DFT results

Within r2SCAN meta-GGA, Ba2InSnAs (P21/m) is found to have a mean nearest-neighbor distance d_NN(In) of 2.583 Å.